crystal & symmetry & case & theory & remark & formation energy [eV atom⁻¹] & observed \\
\hline
Hf3Co6B3SiGe2 & Fmm2 & - & PBEsol & doubtful: it relaxed to a cell whose proportions differ from the given one's by over 8% & -0.65 & - \\
K2CePd3S6 & Fmmm & - & r2SCAN+rVV10 & - & -1.16 & - \\
Mg3AlV8O16 & P-4m2 & - & r²SCAN & - & -2.78 & - \\
BiSbS4 & P1 & P1 ordered phase, 60% dissimilar pairs & PET-OMAD-S+D3(BJ) (machine-learned potential) & - & -0.43 & - \\
Na3Ag3Sb2 & R-3m & - & PET-OMat-S (machine-learned potential) & - & -0.27 & - \\
Zr2Ni2GaSb & I-42d & - & r²SCAN & - & -0.79 & - \\
YPtCu4 & F-43m & - & r²SCAN & - & -0.41 & - \\
Ti4S3O3 & C2 & - & HSE06 & doubtful & -2.20 & - \\
Sc3Ge & Pbcm & - & r²SCAN & - & -0.54 & - \\
AgPd2Br6 & C2/c & - & r2SCAN+rVV10 & - & -0.34 & - \\
trimanganese silicide & Pm-3n & - & MS-PBEl & doubtful & -0.10 & Mn3Si (Fm-3m): formation enthalpy -114 kJ/mol (298 K) \\
Ti8ZnBi2 & C2/m & - & r²SCAN & - & -0.12 & - \\